Computed values

When TiAl(001) (P4/mmm) on top of GeTe(11-20) (R3m) is calculated with r²SCAN+rVV10, the shortest interfacial contact distance is 2.48 Å and the interface dipole potential step ΔV is 0.12 eV.